DFT results

Formula & Space group & Theory & Remark & Magnetization M [Bohr magnetons per atom] \\
\hline
Co2InSc2 & #127 & r2SCAN meta-GGA & the magnetic order is undecided & 0.4 \\
Cu4InLiTi2 & #166 & r2SCAN meta-GGA & - & 0.0 \\
HfSe5 & Cmcm & r²SCAN+rVV10 & - & 0.0 \\
Cs2F6LuTl & #225 & r2SCAN meta-GGA & - & 0.0 \\
CaLi2O4Ti & #121 & DFT (PBE) & - & 0.0 \\
V-phase Nb4Ni4Si7 & - & r2SCAN meta-GGA & - & 0.0 \\
Na5Al3F14 & P4/mnc & r2SCAN meta-GGA & - & 0.0 \\
Ca2Cl6Sr & #15 & r²SCAN+rVV10 & - & 0.0 \\
In2SeTe2 & #9 & r²SCAN+rVV10 & - & 0.0 \\
Cl2CsSY & #123 & r²SCAN+rVV10 & - & 0.0 \\
CdKSb & #129 & r²SCAN+rVV10 & - & 0.0 \\
IrOsRe & #62 & DFT (PBE) & - & 0.0 \\